DFT results

| crystal | symmetry | method | superconducting temperature at other mu star without 4f moments (0.10) [K] | superconducting temperature at other mu star without 4f moments (0.16) [K] |
|---|---|---|---|---|
| ErCoC2 | Amm2 | DFT-r2SCAN | 0.00 | 0.00 |